Simulation summary

PET-MAD-S 1.6 (machine-learned potential) gives Si8GeCSn6 (space group Cm) a volume of the unit cell of 760.2 Å³ and a number of atoms in the cell of 32. r2SCAN meta-GGA predicts that Mg3Ca (space group I4/mmm) has a volume of the unit cell of 430.9 Å³, a number of atoms in the cell of 16 and a volume per atom of 26.93 Å³. DFT (PBEsol) predicts that trigonal Ga2AlAs3 (space group P3m1, trigonal) has a volume of the unit cell (6 atoms) of 136.7 Å³ and a volume per atom of 22.79 Å³. r2SCAN meta-GGA predicts that cubic V6GaAl (space group Pm-3, cubic) has a volume of the unit cell of 112.5 Å³ and a number of formula units Z of 1. r²SCAN+rVV10 predicts that Cs2Cu2SnSe2S2 (space group Ima2) has a volume of the unit cell (36 atoms) of 963.0 Å³. r²SCAN+U predicts that FeSi3O8 (space group P2) has a volume of the unit cell (Z = 1) of 186.0 Å³ and a volume per atom of 15.50 Å³. r²SCAN+rVV10 predicts that monoclinic Cs4GaBr7 (space group C2, monoclinic) has a volume of the unit cell of 973.7 Å³ and a number of atoms in the cell of 24. DFT (PBEsol) predicts that tetragonal BaSr5Mg2Ag4 (space group I4/mmm, tetragonal) has a volume of the unit cell of 747.0 Å³ and a number of atoms in the cell of 24.